Computed values

[Ziman's formula (on r²SCAN's electron-phonon coupling, with PBEsol's spin-orbit correction)] tetragonal Ta4N5 in I4/m, #87: temperature coefficient of the phonon-limited resistivity at 300 K = 0.360 % per K
[Ziman's formula (on r²SCAN's electron-phonon coupling, with PBEsol's spin-orbit correction)] 211 MAX phase Hf2AlC: temperature coefficient of the phonon-limited resistivity at 300 K = 0.388 % per K